Simulation summary

[HSEsol] RuRh₄Al₅ in P4/mmm, No. 123: unit cell volume (10 atoms) = 128.5 Å³
[RPBE] akimotoite (MgSiO₃): unit cell volume (hexagonal axes, 30 atoms) = 278.7 Å³
[MEAM (force field)] Mn3Fe2Ni5 in P4/mmm: unit cell volume = 116.8 Å³, number of atoms in the cell = 10
[GGA-PBEsol] HfZr₃O₈ in C2/m, No. 12: unit cell volume = 302.7 Å³, number of formula units Z = 2
[HSE06 hybrid DFT] AgSbS₂ in Pnma, No. 62: unit cell volume = 382.9 Å³, number of atoms in the cell = 16
[GGA-PBEsol] hcp Pd in P6₃/mmc, No. 194: unit cell volume = 29.21 Å³, number of atoms in the cell = 2
[r2SCAN+rVV10] Co₁₂HfTiSi₈ in P6̄m2, No. 187: unit cell volume (22 atoms) = 251.1 Å³
[r2SCAN+rVV10] rutile-type ZrO2 in P42/mnm: unit cell volume = 76.71 Å³, number of formula units Z = 2, volume per atom = 12.78 Å³
[r2SCAN+rVV10] Cs₅Cd₃F₁₁ in P4/mmm, No. 123: unit cell volume (Z = 1) = 376.0 Å³
[r2SCAN meta-GGA] Ti₆Al₂C in Fm3̄m, No. 225: unit cell volume (36 atoms) = 558.1 Å³, volume per atom = 15.50 Å³
[r2SCAN+rVV10] Fr₂LiAlAs₂ in Ibam, No. 72: unit cell volume = 717.1 Å³, number of formula units Z = 4
[PET-MAD-S 1.6+D3(BJ) (machine-learned potential)] Mo₂SSeTe₂ in C2/m, No. 12: unit cell volume = 537.4 Å³, number of atoms in the cell = 24
[GGA-PBE] TaV₄Al₃ in I4/mcm, No. 140: unit cell volume (32 atoms) = 482.6 Å³
[r2SCAN+rVV10] KNi₂AlO₆ in R3̄, No. 148: unit cell volume (hexagonal axes) = 382.8 Å³, number of formula units Z = 3, volume per atom = 12.76 Å³
[r2SCAN meta-GGA] Ru₇IrB₁₆ in Imm2, No. 44: unit cell volume = 433.0 Å³, number of atoms in the cell = 48
[rSCAN] TlI in Fm-3m: unit cell volume = 348.8 Å³, number of formula units Z = 4
[DFT-LDA] WIr2 in Pnma: unit cell volume = 170.9 Å³, number of atoms in the cell = 12
[r2SCAN+rVV10] La₄SnAsS₂ in P2/m, No. 10: unit cell volume (Z = 1) = 231.2 Å³
[rVV10] HfMoS₂Te₂ in P3m1, No. 156: unit cell volume = 146.1 Å³, number of formula units Z = 1
[GGA-PBEsol] Sn5ZnSe3Te3 in P3m1: unit cell volume (Z = 1) = 418.9 Å³, volume per atom = 34.91 Å³
[r2SCAN+rVV10] NbWS₅ in Pm, No. 6: unit cell volume (Z = 10) = 1345 Å³
[GGA-PBEsol] In2Ga in P-62m: unit cell volume (9 atoms) = 206.0 Å³
[HSEsol+SOC] BaAsF in Cmcm, No. 63: unit cell volume = 280.3 Å³, number of atoms in the cell = 12
[GGA-PBE] chalcopyrite ZnGeSb₂ in I4̄2d, No. 122: unit cell volume = 473.3 Å³, number of formula units Z = 4, volume per atom = 29.58 Å³